First-principles data

Crystal	Space group	Method	Remark	Result
trigonal HfTe2(0001)/rhombohedral RbLaO2(10-11) junction	-	r2SCAN+rVV10	this method failed a lab check: work of separation	ideal work of separation 0.25 J/m^2
BaIr2Al3	Cmcm	r2SCAN	-	interband imaginary permittivity ε″ at 3 eV 8.2; interband imaginary permittivity ε″ at 5 eV 8.1